Calculated properties

r2SCAN predicts that La17Al4Ge9N33 (F-43m, #216) has a cell volume of 3838 Å³, a number of atoms in the cell of 252 and a volume per atom of 15.23 Å³. WC gives ordered InBr0.25Cl0.25I0.5 (Cm, #8) a cell volume (16 atoms) of 512.2 Å³.